1. Nb2VRu (P4/mmm): r2SCAN conventional cell volume 62.64 Å³, number of formula units Z 1
2. Rh3Ni5 (I-4m2): PBEsol conventional cell volume 186.9 Å³, number of atoms in the cell 16, volume per atom 11.68 Å³
3. CrNbSe4 (Cmmm): PBEsol conventional cell volume (12 atoms) 256.3 Å³
4. NiCoO2 (R-3m): r2SCAN conventional cell volume (hexagonal axes, Z = 3) 110.8 Å³